First-principles data

compound	symmetry	system	theory	result
triclinic CdGe2O5	P-1, #2	temperature: 600 K	r2SCAN meta-GGA	lattice thermal conductivity (a) 2.3 W/(m K); lattice thermal conductivity (b) 2.1 W/(m K); lattice thermal conductivity (c) 2.2 W/(m K)
monoclinic K2NaBP2	C2/m, #12	temperature: 300 K	r2SCAN+rVV10	lattice thermal conductivity (a) 0.82 W/(m K); lattice thermal conductivity (c) 1.1 W/(m K)